First-principles data

## TlAgBe2F6 [C2/c]
hybrid DFT (HSE06) results
calculated band gap: 5.2 eV

## Rb3NbO4 [I-42m], +4.5% biaxial strain parallel to (100), zero out-of-plane strain
evGW0@r2SCAN results
calculated band gap: 5.1 eV